DFT results

At the PET-OMat-S (machine-learned potential) level, Ga$_{5}$Cd$_{3}$Mg [Fmm2] shows a volume of 20.6 Å³ per atom.
At the r2SCAN level, Sr2ZnPdO5 [Cmc21] shows a volume of 13.3 Å³ per atom.
At the r²SCAN+rVV10 level, a random alloy of Pb0.622Sn0.378Se [Fm-3m] shows a volume of 28.2 Å³ per atom.
According to r²SCAN+rVV10, HgAg$_{2}$GeTe$_{2}$Se$_{2}$ [C2] has a volume of 28.3 Å³ per atom.